Calculated properties

orthorhombic YSc2Rh intermetallic in Cmcm by r²SCAN -> energy above hull 37 meV/atom, cohesive energy 4.92 eV/atom, states at Fermi level 1.06 per eV per atom, unenhanced Sommerfeld coefficient 10.00 mJ/(mol K²), density 5.04 g/cm³
PrMgNi4 in F-43m by r²SCAN -> energy above hull 0.0 meV/atom, states at Fermi level 0.56 per eV per atom, unenhanced Sommerfeld coefficient 7.98 mJ/(mol K²), density 7.56 g/cm³, net moment without 4f moments 0.68 μB per formula unit